According to r²SCAN, ScCu3 in P63/mmc has a mass density of 6.905 g/cm³, a nearest-neighbor distance averaged over all atoms of 2.575 Å, a unit cell dimension a of 5.540 Å, a c lattice constant of 4.263 Å and a mean bond length between the Cu site and its 12 nearest neighbours of 2.705 Å.

According to r²SCAN, Ba5Bi5O13 in C2 has an electron DOS effective mass of 1.2 m0, a 300 K effective density of conduction-band states NC of 3.3e+19 cm^-3, an energy separation to the next conduction band of 0.21 eV, a mh* of 0.54 m0, a m*_DOS,h of 0.57 m0 and an effective density of states in the valence band at room temperature of 1.1e+19 cm^-3.

According to r2SCAN with HSE06 band edges, Sn vacancy in inverse spinel Zn2SnO4 in Imma (remark: further charges may be stable) has a zero-phonon energy for electron capture at a centre of charge -1 of 1.54 eV, a lattice relaxation energy for electron capture by the -1 charge state of 0.34 eV, a peak photon energy emitted if electron capture by the -1 charge state is radiative of 1.20 eV and an emission linewidth at room temperature for electron capture by the -1 charge state of 0.31 eV.

At the HISS level, intermetallic Ni5AuAg2 in Fmm2 shows an electronic DOS in a window of about ±0.4 eV centered on the Fermi energy of 0.209 states/eV per atom, a spin polarization near EF of 4.13 % and a maximum local spin moment of 1.019 μB.

When ZrCr2 (phase not stated) is measured, the density is 6.8 g/cm³. When ZrCr2 (C15, Fd-3m) is measured, the bulk modulus is 162 GPa. At the r²SCAN level, ZrCr2 in I41/amd shows a G of 49.4 GPa, a modulus of elasticity in tension of 123 GPa, a Poisson's ratio ν of 0.25, a mass density of 6.47 g/cm³, a hydrostatic bulk modulus of 82.3 GPa and a universal elastic anisotropy index of 0.28.

Measurements on Y (P63/mmc) find a C33 of 76.9 GPa (hexagonal, single crystal, 298 K, adiabatic) and a C44 of 24.3 GPa (hexagonal, single crystal, 298 K). At the vdW-DF2 level, hcp yttrium in P6_3/mmc shows an elastic tensor component C33 of 80.0 GPa and an elastic tensor component C44 of 23.3 GPa.

At the r²SCAN level, intermetallic ZrPd6Pt5 in Immm shows a mean Bader atomic volume of zirconium of 11.6 Å^3, a mean Bader atomic volume of palladium of 14.7 Å^3 and a mean Bader atomic volume of platinum of 17.1 Å^3.

At the r²SCAN level, SnGeO4 in I-4 shows a volume per atom of 18.8 Å3/atom.

At the r2SCAN+rVV10 level, cesium copper chloride (Cs2CuCl3) in C2/c shows an energy separation between the two highest valence bands of 0.00 eV.

According to r2SCAN+rVV10, intermetallic La4Cu3Bi8 in P-4m2 has an interband contribution to ε2 at 0.5 eV of 51, an interband contribution to ε2 at 0.75 eV of 27, an interband contribution to ε2 at 1 eV of 15, an interband contribution to ε2 at 1.25 eV of 11, an interband contribution to ε2 at 1.5 eV of 9.5 and an interband contribution to ε2 at 2 eV of 14.

According to r²SCAN, silver scandium iodide (AgScI4) in I-4 (at 3 GPa) has a softest optical mode frequency at q = 0 (negative if unstable) of 35.13 cm^-1, a mean electronic dielectric constant ε∞ of 4.862, a n_avg (long-wavelength limit, mean over directions) of 2.205 and a refractive index difference ne − no of -0.012.

At the r²SCAN level, titanium copper silicide (TiCuSi) in P-62m shows a formation energy of -0.55 eV/atom.

At the r2SCAN+rVV10 level, potassium silver copper telluride (KAg2CuTe2) in C2/m shows a principal EFG component Vzz at the K site of -0.48 ×10²¹ V/m², a quadrupole asymmetry parameter for potassium of 0.66, a modulus of the potassium nuclear quadrupole coupling e²Qq/h of 0.704 MHz, a maximum potassium nuclear quadrupole resonance (NQR) frequency of 0.377 MHz, a principal EFG component Vzz at the Cu site of 2.88 ×10²¹ V/m² and a quadrupole asymmetry parameter for copper of 0.72.

At the GGA-PBEsol level, cesium lanthanum selenide (CsLaSe2) in P-3m1 (remark: without LO-TO splitting) shows a maximum zone-center phonon frequency (no LO-TO splitting) of 160 cm^-1.

At the r2SCAN shifted to the HSE06 gap level, cesium osmium oxide (Cs4OsO4) in I4/m shows a calculated onset–gap separation (E_onset − E_gap) of 0.62 eV, a direct absorption onset at α = 10 μm⁻¹ of 2.91 eV, an absorption coefficient at 589 nm from direct transitions of 0.00 per μm and an ideal solar cell efficiency for a 0.5 μm thick absorber with direct absorption only of 2.4 %.

At the r2SCAN+rVV10 level, Zn2I3Br in Pmm2 shows an energy above the convex hull of 11 meV per atom, an E_coh of 2.28 eV/atom, a mass density of 4.85 g/cm³ and a DFT+SOC formation energy of -0.734 eV/atom.